Q: What does r2SCAN+SOC give for V4AlSn (Cmmm)?
A: The anisotropy constant K is 0.069 MJ/m³ and the magnetocrystalline anisotropy energy is 0.0099 meV per magnetic atom.

Q: What does r2SCAN+SOC give for MnPt3 (P63/mmc, #194)?
A: The anisotropy constant K is 1.55 MJ/m³, the magnetocrystalline anisotropy energy is 0.58 meV per magnetic atom, the anisotropy field is 4.7 T, the magnetic hardness parameter √(K/(μ₀M_s²)) is 1.67, the theoretical limit of the magnetic energy product (BH)_max is 139 kJ/m³ and the net spin magnetization is 0.84 T.
In experiments on MnPt3 (Pm-3m), the saturation magnetisation is 0.8 T (annealed, atomically ordered).